Calculated properties

When Na3NpPu2Se6 (C2/m) is calculated with r2SCAN+rVV10, the shortest Pu–Se distance is 2.92 Å, the shortest Np–Se distance is 2.93 Å and the shortest Na–Se distance is 3.02 Å.
We ran r2SCAN on Sc2Mn2C3 (C2/m) and found that its shortest Mn–C distance is 1.86 Å and its shortest Sc–C distance is 2.24 Å.
When Sr3Bi2 (I-42d) is calculated with r2SCAN+rVV10, the shortest Sr–Bi distance is 3.29 Å.
We ran r2SCAN on Ge2 Pd2 Y1 (No. 139) and found that its shortest Ge–Ge bond length is 2.42 Å, its shortest Pd–Ge distance is 2.50 Å and its shortest Y–Ge distance is 3.23 Å.
When Ni4 Pd3 Pt2 (No. 12) is calculated with r2SCAN, the shortest Ni–Pd distance is 2.58 Å and the shortest Ni–Pt distance is 2.59 Å.
We ran r2SCAN on Th2RuPt3Si4 (P-4m2) and found that its shortest Pt–Si distance is 2.43 Å, its shortest Ru–Si distance is 2.47 Å and its shortest Th–Si distance is 3.19 Å.
When As4 Ca1 Fe6 (No. 187) is calculated with r2SCAN, the shortest Fe–As distance is 2.42 Å, the shortest Fe–Fe bond length is 2.48 Å and the shortest Ca–As distance is 2.93 Å.
We ran r2SCAN on Fe4 Mo1 Ru1 (No. 216) and found that its shortest Fe–Fe bond length is 2.37 Å, its shortest Fe–Ru distance is 2.78 Å and its shortest Mo–Fe distance is 2.78 Å.
We ran r2SCAN on Cr1 La1 O1 Se2 (No. 12) and found that its shortest Cr–O distance is 1.99 Å, its shortest La–O distance is 2.39 Å and its shortest Cr–Se distance is 2.55 Å.
When As1 Ba2 La1 O6 (No. 225) is calculated with r2SCAN, the shortest As–O distance is 1.86 Å, the shortest La–O distance is 2.35 Å and the shortest Ba–O distance is 2.98 Å.
We ran r2SCAN+U on Ca1 F6 Fe1 Sn1 (No. 102) and found that its shortest Fe–F distance is 1.97 Å, its shortest Sn–F distance is 2.20 Å and its shortest Ca–F distance is 2.26 Å.
When Ca1 Cu6 Ge2 (No. 123) is calculated with r2SCAN, the shortest Cu–Ge distance is 2.42 Å, the shortest Cu–Cu bond length is 2.48 Å and the shortest Ca–Ge distance is 3.16 Å.
When Cu2 Pd5 Te1 (No. 139) is calculated with r2SCAN, the shortest Pd–Cu distance is 2.73 Å, the shortest Pd–Pd bond length is 2.73 Å and the shortest Pd–Te distance is 2.73 Å.
When Fe4 Nb1 W1 (No. 164) is calculated with r2SCAN, the shortest Fe–Fe bond length is 2.38 Å, the shortest W–Fe distance is 2.74 Å and the shortest Nb–Fe distance is 2.82 Å.
When Mg5 Pd10 Si16 (No. 216) is calculated with r2SCAN, the shortest Si–Si bond length is 2.36 Å, the shortest Pd–Si distance is 2.39 Å and the shortest Mg–Pd distance is 2.77 Å.
We ran r2SCAN+rVV10 on C32H16Cl2N8Sn (P-1) and found that its shortest C–H distance is 1.08 Å, its shortest C–N distance is 1.33 Å, its shortest C–C bond length is 1.38 Å, its shortest Sn–N distance is 2.05 Å and its shortest Sn–Cl distance is 2.47 Å.
We ran r2SCAN+U+rVV10 on Al2CrCl8 (Pca21) and found that its shortest Al–Cl distance is 2.09 Å and its shortest Cr–Cl distance is 2.42 Å.
We ran r2SCAN on Rh1 Si3 Ti3 (No. 63) and found that its shortest Rh–Si distance is 2.33 Å, its shortest Si–Si bond length is 2.33 Å and its shortest Ti–Si distance is 2.55 Å.
When Cs2KBP2 (C2/m) is calculated with r2SCAN+rVV10, the shortest B–P distance is 1.77 Å, the shortest K–P distance is 3.20 Å and the shortest Cs–B distance is 3.43 Å.
We ran r2SCAN on Al9 La1 Ni2 (No. 141) and found that its shortest Ni–Al distance is 2.52 Å and its shortest La–Al distance is 3.31 Å.
We ran r2SCAN on Ba2 Ge1 N2 (No. 64) and found that its shortest Ge–N distance is 1.85 Å and its shortest Ba–N distance is 2.71 Å.
We ran r2SCAN on Ti2PtZn (I4/mmm) and found that its shortest Ti–Pt distance is 2.79 Å and its shortest Ti–Zn distance is 2.79 Å.
When Cu2 Ge2 Y1 (No. 139) is calculated with r2SCAN, the shortest Cu–Ge distance is 2.42 Å and the shortest Y–Ge distance is 3.10 Å.
When ZnV3O8 (Iba2) is calculated with r2SCAN+U, the shortest V–O distance is 1.63 Å and the shortest Zn–O distance is 1.99 Å.
We ran r2SCAN+rVV10 on F5 Mo1 O2 (No. 71) and found that its shortest O–O bond length is 1.21 Å and its shortest Mo–F distance is 1.84 Å.
When Ge1 Ni2 Pt1 (No. 63) is calculated with r2SCAN, the shortest Ni–Ge distance is 2.35 Å and the shortest Pt–Ge distance is 2.47 Å.
We ran r2SCAN+rVV10 on NiCoTe2 (Ibam) and found that its shortest Ni–Te distance is 2.51 Å and its shortest Co–Te distance is 2.52 Å.
We ran r2SCAN+rVV10 on Br4 I2 Pd1 Rb2 (No. 139) and found that its shortest Pd–Br distance is 2.46 Å, its shortest I–I bond length is 2.88 Å and its shortest Rb–Br distance is 3.69 Å.
We ran r2SCAN on Hf2 N2 O1 (No. 12) and found that its shortest Hf–N distance is 2.05 Å and its shortest Hf–O distance is 2.18 Å.
We ran r2SCAN+U+rVV10 on Cl3 F1 Fe1 Tl2 (No. 71) and found that its shortest Fe–F distance is 1.99 Å, its shortest Fe–Cl distance is 2.52 Å and its shortest Tl–Cl distance is 3.17 Å.
When Ca3 La1 Mg8 (No. 160) is calculated with r2SCAN, the shortest Mg–Mg bond length is 3.10 Å, the shortest La–Mg distance is 3.63 Å and the shortest Ca–Mg distance is 3.64 Å.
When Ga1 Pd3 Sr2 Zn4 (No. 115) is calculated with r2SCAN, the shortest Pd–Zn distance is 2.55 Å, the shortest Zn–Ga distance is 2.57 Å and the shortest Sr–Zn distance is 3.33 Å.